First-principles data

LDA gives Nb2V4N3 [C2] a volume of the unit cell (Z = 2) of 200.3 Å³ and a volume per atom of 11.13 Å³.

PBEsol gives YSi2 [P6/mmm] a volume of the unit cell (3 atoms) of 55.84 Å³.

PBEsol predicts that rhombohedral intermetallic Ti<sub>3</sub>Mo<sub>4</sub> [R-3m] has a volume of the unit cell (hexagonal axes, 21 atoms) of 322.9 Å³.

HSE06 predicts that AgHg2GaSe4 [I-42m] has a volume of the unit cell (Z = 2) of 436.2 Å³ and a volume per atom of 27.26 Å³.